DFT (PBEsol) run on orthorhombic NbVPt14 in Imm2 finished: magnetic moment = 0.47 μB/formula unit
r2SCAN+rVV10 run on monoclinic Eu2BS3Br in Cc finished: net magnetic moment = 14.0 μB per formula unit
HSE06 hybrid DFT run on Cu2MgIn2S5 in Cm finished: magnetic moment per formula unit = 0.00 μB
r2SCAN+rVV10 run on CoSe in P42/mnm finished: total spin moment = 0.00 μB/formula unit
r2SCAN meta-GGA run on monoclinic Ta3O4N in P21/m finished: magnetic moment per formula unit = 0.00 μB
HSE12s run on tetragonal EuTi2Ir2 in I4/mmm (remark: another spin order may be lower) finished: net magnetic moment = 7.33 μB/formula unit
r2SCAN meta-GGA run on LaFe2Si2 in I4/mmm finished: M_tot per f.u. = 0.00 μB
r2SCAN meta-GGA run on BaCdSn3 in I4mm finished: net magnetic moment = 0.00 μB/formula unit
r2SCAN meta-GGA run on orthorhombic CeCoNi4 in Cmmm finished: total spin moment per formula unit = 2.21 μB
PBEsol+U run on cubic Gd3GaC in Pm-3m (remark: another spin order may be lower) finished: total spin moment = 21.31 μB per formula unit
r2SCAN meta-GGA run on orthorhombic CuCo2O3 in Immm finished: net moment per formula unit = 0.00 μB
r2SCAN meta-GGA run on rhombohedral UZr2TaN4 in R3m (remark: the magnetic order is undecided) finished: net moment per formula unit = 0.00 μB
r2SCAN meta-GGA run on Ba2InSn in P21/m finished: magnetic moment = 0.00 μB/formula unit
r2SCAN meta-GGA run on orthorhombic Co5Ge in Cmmm finished: magnetic moment = 8.53 μB per formula unit
HSE06 hybrid DFT run on AlB2-type UB2 (remark: in its own antiferromagnetic order) finished: magnetic moment = 0.00 μB per formula unit
DFT (PBE) run on triclinic Ti2NbVO8 in P1 (remark: another spin order may be lower) finished: net magnetic moment = 1.99 μB per formula unit
r2SCAN meta-GGA run on orthorhombic Zr9Ta3Pd32Al14 in Cmm2 finished: total spin moment = 0.00 μB/formula unit
r2SCAN+rVV10 run on Cs2AgSbBr6 double perovskite in Fm-3m finished: net moment per formula unit = 0.00 μB
r2SCAN+rVV10 run on VMoSSe3 in P3m1 (remark: another spin order may be lower) finished: total spin moment = 0.99 μB per formula unit
PBEsol+SOC run on orthorhombic Co3Cu3Sn2 in Pmmm (remark: another spin order may be lower) finished: net moment = 1.05 μB/formula unit
r2SCAN meta-GGA run on Mn2Th4P3N4 in I4/mmm finished: total magnetic moment per formula unit = 0.00 μB
HSE06 hybrid DFT run on GaCrRh2O6 in C2/c finished: magnetic moment = 0.00 μB/formula unit
r2SCAN+rVV10 run on rhombohedral La8CoIr3 in R-3m finished: net moment = 1.38 μB/formula unit
r2SCAN meta-GGA run on trigonal Sr2H3I in P-3m1 finished: total magnetic moment per formula unit = 0.00 μB
r2SCAN+rVV10 run on Rb2HgF4 in Cmce finished: total spin moment = 0.00 μB per formula unit
r2SCAN+U run on monoclinic Mn2Cr3O12 in P21/c finished: total spin moment = 0.00 μB per formula unit
r2SCAN meta-GGA run on hexagonal Hf3Co3Ge2Si in P-62m (remark: doubtful; another spin order may be lower) finished: net magnetisation = 1.88 μB per formula unit
r2SCAN meta-GGA run on monoclinic Zn2Si2SbAs3 in C2 finished: total spin moment = 0.00 μB/formula unit
r2SCAN+rVV10 run on Rb2SnCl6 in Fm-3m finished: total spin moment = 0.00 μB per formula unit
PBE+U run on orthorhombic RbBaNiO3 in Cmce finished: net moment = 0.00 μB/formula unit
r2SCAN meta-GGA run on orthorhombic KCuF4 in Immm finished: total spin moment = 0.00 μB per formula unit
r2SCAN+rVV10 run on orthorhombic WO3 in Ibam finished: M_tot per f.u. = 0.00 μB